Calculated properties

At the r2SCAN level, Cu2CaF11 in I4/mcm shows a mean Bader charge on calcium atoms of 1.75 e, a mean Bader charge on copper atoms of 1.79 e and a mean Bader charge on fluorine atoms of -0.48 e. According to HSE06, InLiTeS in I212121 has a computed bandgap of 2.48 eV. At the r2SCAN level, In3PdY2 in Pmm2 shows a Pd-site Vzz of 12.2 ×10²¹ V/m², an EFG asymmetry parameter η at the Pd site of 0.30, a Pd quadrupolar coupling constant CQ (absolute value) of 194 MHz and a max. NQR freq. (Pd) of 57.3 MHz. According to r2SCAN, Sc6MnZn5 in Immm has a shear modulus of 44.0 GPa, a Young's modulus of 111 GPa, a negative ratio of transverse to axial strain of 0.26, a theoretical density of 4.82 g/cc, a hydrostatic bulk modulus of 77.3 GPa and an AU of 1.6. According to r2SCAN, GaY3 in Immm has a number of 4d electrons per yttrium atom in filled states of 2.0, a normalized first moment of the occupied Y 4d projected density of states about EF of -1.19 eV, a number of 4s electrons per gallium atom in filled states of 1.2, a normalized first moment of the occupied Ga 4s projected density of states about EF of -6.29 eV, a number of 4p electrons per gallium atom in filled states of 2.4 and a normalized first moment of the occupied Ga 4p projected density of states about EF of -1.83 eV. At the PBEsol level, a substitutional Ni impurity at the Fe site (site 5 of 5) in CoFe5Mn2 in R3m (5% Ni doping) (remark: doubtful) shows a degree of spin polarisation around EF of -0.21 % and a largest on-site spin moment of 1.875 Bohr magnetons. According to PBEsol, NbTaGa2O8 in Cm (remark: doubtful) has a hole effective mass (harmonic mean over directions) of 2.607 m0. At the r2SCAN level, Mo9Se11 in P63/m shows a minimum molybdenum–selenium bond distance d_min of 2.52 angstrom. According to r2SCAN+U, CrMg30BaO32 in P4/mmm has a magnetization M of 0.06 Bohr magnetons per atom. At the HSE06 level, Rb8AuMo8Sb7O48 in C2 shows a computed band gap with SOC of 2.90 eV. According to SevenNet-0 (machine-learned potential), ZnPtF6 in P-31c has a bulk modulus B of 40 GPa. According to r2SCAN+rVV10, C14H17ClO3S in P21 has a heat of formation of -0.24 eV/atom. According to r2SCAN, Ta3O6N in Cm has a heat of formation of -2.81 eV/atom. At the r2SCAN+rVV10 level, Ba4As2Se in Fd-3m shows a Bader volume averaged over Ba sites of 35.4 Å^3, a Bader volume averaged over As sites of 53.0 Å^3 and a Bader volume averaged over Se sites of 63.3 Å^3. According to r2SCAN+rVV10, In2Sn2S5 in C2/m has a number of 5s electrons per indium atom in filled states of 0.9, an occupied In 5s band centre relative to the VBM of -7.58 eV, a number of 5p electrons per indium atom in filled states of 1.5, a number of 5s electrons per tin atom in filled states of 1.7, an occupied Sn 5s band centre relative to the VBM of -6.13 eV and a number of 5p electrons per tin atom in filled states of 1.8. At the r2SCAN with spin–orbit coupling level, Ga3Rh4Cr in R-3m shows a MAE/V of 0.093 MJ/m³ and a magnetic anisotropy ΔE of 0.063 meV per magnetic atom. According to r2SCAN+rVV10, P63/mmc Be(10-11) on Pm-3m NiAl(110) has a work per unit area to separate the interface into two free surfaces of 3.39 J m⁻², a shortest interatomic distance across the interface of 2.12 angstrom and a work function difference (Be minus NiAl) of 0.294 eV. At the r2SCAN+rVV10 level, Th3Ge2 in P4/mbm shows a bulk modulus B of 90 GPa. At the SCAN+rVV10 level, CaRuN in P42/mmc shows a heat of formation of -0.57 eV/atom. According to r2SCAN+rVV10, BaGeSiS4 in P21/m has a Ba-site Vzz of 3.90 ×10²¹ V/m², an EFG asymmetry parameter η at the Ba site of 0.87, a Ba quadrupolar coupling constant CQ (absolute value) of 22.2 MHz, a max. NQR freq. (Ba) of 12.4 MHz, a Ge-site Vzz of -11.5 ×10²¹ V/m² and an EFG asymmetry parameter η at the Ge site of 0.35. At the a search for surface states (r2SCAN) level, α-Mg2GeO4 shows a computed in-gap extent of unoccupied surface states below the bulk CBM of 0.07 eV, a computed in-gap extent of occupied surface states above the bulk VBM of 0.10 eV and a computed total in-gap energy width of surface states of 0.17 eV. At the r2SCAN level, La2Cu2Si3 in Cmcm shows a ρλ product along the least favorable axis of 138 ×10⁻¹⁶ Ω m². According to r2SCAN, Pt2SrGe2 in I4/mmm has a theoretical density of 10.4 g/cc. At the HSE06 with spin–orbit coupling level, holes in Mg2Sr2P3 in C2/m shows a peak thermoelectric power factor per relaxation time at room temperature of 7.1 ×10¹⁰ W/(m K² s), a peak thermoelectric power factor per relaxation time at 600 K of 15 ×10¹⁰ W/(m K² s) and a peak thermoelectric power factor per relaxation time at 900 K of 19 ×10¹⁰ W/(m K² s).